With PBEsol, we obtain for barium hexafluoroplumbate (R3̄m, no. 166) a lowest optical-branch frequency at the BZ center (negative for an imaginary mode) of -53.61 cm⁻¹, an average ε∞ of 2.700, a directionally averaged long-wavelength refractive index of 1.643 and a birefringence n∥ − n⊥ relative to the optic axis of 0.071.

With PET-MAD-S 1.6 (machine-learned potential), we obtain for SrMgZn₂Ge₂ (P3̄m1, no. 164) (-2.4% isotropic strain within the (0001) plane) a lowest optical-branch frequency at the BZ center (negative for an imaginary mode) of 75.03 cm⁻¹.

With PBEsol, we obtain for Cd₆Hg₂Se₅Te₃ (P3m1, no. 156) a lowest optical-branch frequency at the BZ center (negative for an imaginary mode) of 13.65 cm⁻¹.

Calculations on CaCuRuSi2 (I-4m2) with MACE-MPA-0 (machine-learned potential) yield a lowest optical-branch frequency at the BZ center (negative for an imaginary mode) of 133.3 cm⁻¹.

With PET-OMat-S (machine-learned potential), we obtain for Pd₈In (I4/mmm, no. 139) a lowest optical-branch frequency at the BZ center (negative for an imaginary mode) of 107.5 cm⁻¹.

Calculations on CsTl₂InCl₆ (R3, no. 146) with PBEsol yield a lowest optical-branch frequency at the BZ center (negative for an imaginary mode) of 29.67 cm⁻¹, an average ε∞ of 3.239, a directionally averaged long-wavelength refractive index of 1.800 and a birefringence n∥ − n⊥ relative to the optic axis of -0.038.

Calculations on YBS₃ (C2/m, no. 12) (+2.25% isotropic strain within the (001) plane) with r2SCAN yield a lowest optical-branch frequency at the BZ center (negative for an imaginary mode) of 102.2 cm⁻¹.

With PBEsol, we obtain for LaIr2Al2 (I4/mmm) a lowest optical-branch frequency at the BZ center (negative for an imaginary mode) of 96.66 cm⁻¹.

Calculations on VNb₂Mo₅ (I4/mmm, no. 139) with PBEsol yield a lowest optical-branch frequency at the BZ center (negative for an imaginary mode) of 162.8 cm⁻¹, an ab-plane electron-phonon resistivity at 300 K of 4.760 uOhm cm, a ρc (phonon-limited, 300 K) of 4.728 uOhm cm, an electron-phonon coupling parameter of 0.263 and an electronic mean free path at T = 300 K of 16.21 nm.

Calculations on MgPt₅ (Cmmm, no. 65) (+0.75% uniaxial strain parallel to [100]) with PET-OMAD-S (machine-learned potential) yield a lowest optical-branch frequency at the BZ center (negative for an imaginary mode) of 89.89 cm⁻¹.

With MACE-MPA-0 (machine-learned potential), we obtain for In₅P₂AsSb₂ (R3m, no. 160) a lowest optical-branch frequency at the BZ center (negative for an imaginary mode) of 26.06 cm⁻¹.

Calculations on antifluorite lithium telluride (Fm3̄m, no. 225) (under biaxial strain of -1.5% in the (001) plane, other dimensions fixed) with rev-vdW-DF2 yield a lowest optical-branch frequency at the BZ center (negative for an imaginary mode) of 261.3 cm⁻¹.

Calculations on K₃Cu₃P₂ (R3̄m, no. 166) with PET-OMat-S+D3(BJ) (machine-learned potential) yield a lowest optical-branch frequency at the BZ center (negative for an imaginary mode) of 88.69 cm⁻¹.

Calculations on BaSrCa₂O₂Te₂ (P3m1, no. 156) (under biaxial strain of +3.6% in the (0001) plane, other dimensions fixed) with PBEsol yield a lowest optical-branch frequency at the BZ center (negative for an imaginary mode) of 35.66 cm⁻¹, an average ε∞ of 4.649, a directionally averaged long-wavelength refractive index of 2.156 and a birefringence n∥ − n⊥ relative to the optic axis of -0.031.

With PET-OMat-S (machine-learned potential), we obtain for W3Te4 (P63/m) (+3% uniaxial strain along [1-100], other dimensions held) a lowest optical-branch frequency at the BZ center (negative for an imaginary mode) of 41.60 cm⁻¹.

Calculations on Ga4Se3S (P63mc) (-2.4% biaxial strain in the (0001) plane) with r2SCAN+D3(BJ) yield a lowest optical-branch frequency at the BZ center (negative for an imaginary mode) of 12.19 cm⁻¹.

With r2SCAN, we obtain for Lu3ScSe3O4 (Amm2) (on the lattice of Lu3ScS3O4) a lowest optical-branch frequency at the BZ center (negative for an imaginary mode) of 56.62 cm⁻¹.

Calculations on ScRuGa (Imma, no. 74) with PBEsol yield a lowest optical-branch frequency at the BZ center (negative for an imaginary mode) of 50.79 cm⁻¹.

With PBEsol, we obtain for Zn3MoN4 (Pmn21) (-3% biaxial strain in the (001) plane, other dimensions held) a lowest optical-branch frequency at the BZ center (negative for an imaginary mode) of 99.37 cm⁻¹, an average ε∞ of 7.929 and a directionally averaged long-wavelength refractive index of 2.816.

Calculations on MgCd2Sn (P4/mmm) (on the lattice of MgAg2Sn) with PBEsol yield a lowest optical-branch frequency at the BZ center (negative for an imaginary mode) of 80.76 cm⁻¹, an ab-plane electron-phonon resistivity at 300 K of 4.926 uOhm cm, a ρc (phonon-limited, 300 K) of 4.299 uOhm cm, an electron-phonon coupling parameter of 0.363 and an electronic mean free path at T = 300 K of 18.78 nm.

Calculations on ScInSb2S6 (R3m) with r2SCAN+rVV10 yield a lowest optical-branch frequency at the BZ center (negative for an imaginary mode) of 19.71 cm⁻¹.

With PET-OMat-S (machine-learned potential), we obtain for RbKO (R-3m) (remark: doubtful: it relaxed to a cell whose proportions differ from the given one's by over 8%) a lowest optical-branch frequency at the BZ center (negative for an imaginary mode) of 64.91 cm⁻¹.

With HSE06, we obtain for AlB2-type VB2 (P6/mmm) a lowest optical-branch frequency at the BZ center (negative for an imaginary mode) of 485.0 cm⁻¹.

With PBEsol, we obtain for Ta2NbIn (P4/mmm) a lowest optical-branch frequency at the BZ center (negative for an imaginary mode) of 103.6 cm⁻¹, an ab-plane electron-phonon resistivity at 300 K of 23.38 uOhm cm, a ρc (phonon-limited, 300 K) of 41.66 uOhm cm, an electron-phonon coupling parameter of 0.355 and an electronic mean free path at T = 300 K of 6.204 nm.